{"formula": "Ba2LaNbO6", "sg": "#12", "case": "Mg_La center, in the growth that favours it most", "xc": "r2SCAN with HSE06 band edges", "formation energy with Fermi level at valence band top (charge 0) [eV]": 1.90, "formation energy with Fermi level at valence band top (charge -1) [eV]": 2.94}
{"formula": "Sr2SnBiN", "sg": "P4/mmm", "xc": "r2SCAN+rVV10", "resistivity times mean free path along worst axis [×10⁻¹⁶ Ω m²]": 28.9}
{"formula": "Y6C2O2N", "sg": "C2/m", "xc": "DFT (r2SCAN)", "volume [Å³/atom]": 16.7}
{"formula": "CaRhBi", "sg": "#62", "xc": "r2SCAN+rVV10", "remark": "another defect is cheaper", "energy of the cheapest swap of two unlike atoms [eV]": 2.11}
{"formula": "Ni4Sb3Se5", "sg": "#146", "xc": "DFT (r2SCAN)", "permittivity at 633 nm (ε1)": 5.1, "permittivity at 633 nm (ε2)": 23}
{"formula": "KSrSb", "sg": "#129", "case": "on the lattice of KCaSb", "xc": "WC", "median energy of the optical transitions [eV]": 3.278}
{"formula": "AgSbS", "sg": "Pnma", "xc": "r2SCAN+rVV10 shifted to the HSE06 gap", "refractive index at long wavelengths": 3.19, "electronic permittivity": 10.2, "refractive index at 589 nm": 3.43, "birefringence at long wavelengths": 0.135, "birefringence at 589 nm": 0.356, "onset of direct absorption at 1 per μm [eV]": 1.08}
{"formula": "PtInGe", "sg": "#64", "xc": "DFT (r2SCAN)", "bulk modulus [GPa]": 127}
{"formula": "K3CeNp2S6", "sg": "#12", "xc": "r2SCAN+rVV10", "other spins edge below the valence band top [eV]": 2.32, "other spins edge above the conduction band bottom [eV]": 0.41}
{"formula": "TlGeTaS5", "sg": "#2", "xc": "DFT (r2SCAN)", "field gradient Vzz (Ta) [×10²¹ V/m²]": 6.34, "field gradient's asymmetry (Ta)": 0.09, "quadrupole coupling size (Ta) [MHz]": 486, "highest NQR line (Ta) [MHz]": 104}
{"formula": "YScCo2Ge2", "sg": "#164", "xc": "r2SCAN + spin-orbit coupling", "spin magnetisation [T]": 0.25}
{"formula": "Sc3Zr2N4", "sg": "C2/m", "xc": "DFT (r2SCAN)", "nearest neighbours (Sc–N) [Å]": 2.20, "nearest neighbours (Zr–N) [Å]": 2.22}
{"formula": "La2Ba2S3OCl2", "sg": "Pm", "xc": "DFT (r2SCAN)", "volume [Å³/atom]": 33.4}
{"formula": "BaAl4S7", "sg": "#31", "case": "N_S center, site 4b at 0.25 0.17 0.03, in the growth that favours it most", "xc": "r2SCAN with HSE06 band edges", "remark": "further charges may be stable", "formation energy with Fermi level at valence band top (charge +1) [eV]": 2.49, "formation energy with Fermi level at valence band top (charge 0) [eV]": 1.94, "formation energy with Fermi level at valence band top (charge -1) [eV]": 2.91}
{"formula": "Y4Pd3Pt", "sg": "#6", "xc": "DFT (r2SCAN)", "permittivity at 633 nm (ε1)": -1.9, "permittivity at 633 nm (ε2)": 14}
{"formula": "Cr2Ru3Al", "sg": "#164", "xc": "DFT (r2SCAN)", "formation energy [eV/atom]": -0.19}
{"formula": "BaGeP2S8", "sg": "C2/m", "xc": "hybrid DFT (HSE06)", "remark": "doubtful", "calculated smallest direct gap [eV]": 0.564}
{"formula": "CuVO4", "sg": "#74", "case": "at 300 K", "xc": "r2SCAN+rVV10", "median speed (heat carriers along the best direction) [km/s]": 3.9, "median lifetime (heat carriers along the best direction) [ps]": 3.1}
{"formula": "ZrCuIn2", "sg": "#123", "xc": "DFT (r2SCAN)", "mean Bader charge (Zr) [e]": 1.27, "mean Bader charge (Cu) [e]": -0.50, "mean Bader charge (In) [e]": -0.38}
{"formula": "InSbTe3", "sg": "#160", "xc": "r2SCAN+rVV10", "vibrational free energy (50 K) [meV/atom]": 15, "vibrational free energy (100 K) [meV/atom]": 7, "vibrational free energy (200 K) [meV/atom]": -26, "vibrational free energy (298 K) [meV/atom]": -70, "vibrational free energy (600 K) [meV/atom]": -250, "vibrational free energy (1000 K) [meV/atom]": -549}
{"formula": "low-temperature covellite (CuS)", "xc": "DFT (r2SCAN)", "interband ε2 (3 eV)": 5.4, "interband ε2 (5 eV)": 8.2}
{"formula": "Ba2MgAsP", "sg": "#36", "case": "at 300 K", "xc": "r2SCAN+rVV10", "lattice thermal conductivity (a) [W/(m K)]": 3.5, "lattice thermal conductivity (b) [W/(m K)]": 1.7, "lattice thermal conductivity (c) [W/(m K)]": 2.2}
{"formula": "NbRuTe", "sg": "#166", "xc": "r2SCAN+rVV10", "field gradient Vzz (Ru) [×10²¹ V/m²]": 13.8, "field gradient's asymmetry (Ru)": 0.00, "quadrupole coupling size (Ru) [MHz]": 154, "highest NQR line (Ru) [MHz]": 46.1, "field gradient Vzz (Nb) [×10²¹ V/m²]": 9.02, "field gradient's asymmetry (Nb)": 0.00}
{"formula": "Ti3Ni2IrAl3", "sg": "#189", "xc": "DFT (r2SCAN)", "states at Fermi level with spin-orbit coupling [per eV per atom]": 0.41, "cohesive energy with spin-orbit coupling [eV/atom]": 5.11}
{"formula": "La3AgGeSe7", "sg": "#173", "xc": "r2SCAN + spin-orbit coupling", "valence spin splitting [meV]": 140, "conduction spin splitting [meV]": 4}
{"formula": "Pt2Si", "sg": "#139", "xc": "PET-OMat-S (machine-learned potential)", "lowest optical phonon at the zone centre (negative if imaginary) [cm⁻¹]": 131.9}
{"formula": "Si2.667Ge0.333N4", "sg": "#176", "case": "random substitutional alloy", "xc": "DFT (r2SCAN)", "formation energy [eV/atom]": -1.16}
{"formula": "Au3ScO6", "sg": "P-1", "xc": "DFT (r2SCAN)", "electron Frohlich coupling": 2.02, "electron polaron binding [meV]": 97, "electron polaron mass [m_e]": 2.8, "hole Frohlich coupling": 1.86, "hole polaron binding [meV]": 89, "hole polaron mass [m_e]": 3.0}
{"formula": "C12H26Cl2N2O2", "sg": "#2", "xc": "r2SCAN+rVV10", "distance to the next valence band [eV]": 0.01}
{"formula": "Ca2Pd4Si3", "sg": "#64", "xc": "DFT (r2SCAN)", "electrons per atom (filled shells, Pd 4d)": 9.4, "band centre from the Fermi level (filled shells, Pd 4d) [eV]": -3.87, "electrons per atom (filled shells, Si 3p)": 3.1, "band centre from the Fermi level (filled shells, Si 3p) [eV]": -3.58}
{"formula": "Cs4MnCl6", "sg": "#9", "xc": "r2SCAN+U+rVV10", "electrons per atom (filled shells, Cs 5p)": 6.0, "band centre from the valence band top (filled shells, Cs 5p) [eV]": -6.54, "electrons per atom (filled shells, Mn 3d)": 5.2, "band centre from the valence band top (filled shells, Mn 3d) [eV]": -2.38, "electrons per atom (filled shells, Cl 3p)": 5.7, "band centre from the valence band top (filled shells, Cl 3p) [eV]": -1.27}
{"formula": "In2AlN3", "sg": "#156", "case": "-3% biaxial strain in the (0001) plane", "xc": "DFT (r2SCAN)", "lowest optical phonon at the zone centre (negative if imaginary) [cm⁻¹]": 66.42, "mean lattice thermal conductivity at 300 K [W/(m K)]": 70.15, "lattice thermal conductivity across the c axis at 300 K [W/(m K)]": 81.12, "lattice thermal conductivity along the c axis at 300 K [W/(m K)]": 48.23, "mean lattice thermal conductivity at 300 K with a single isotope of each element [W/(m K)]": 70.67}